We ran the study of adsorption in HSE06 (starting from r2SCAN's structures) on a (02-21) slab of ZrTi6Sn4 in R-3m and found that its DFT-HSE06 adsorption energy of atomic hydrogen is -1.32 eV.
When a (01-13) slab of SbTe2 in P-3m1 is calculated with the study of adsorption in HSE06 (starting from r2SCAN+rVV10's structures), the DFT-HSE06 adsorption energy of atomic hydrogen is 0.20 eV.
When a (010) slab of Zr3SiO in Cmcm is calculated with the study of adsorption in HSE06 (starting from r2SCAN's structures), the DFT-HSE06 adsorption energy of atomic hydrogen is -1.04 eV.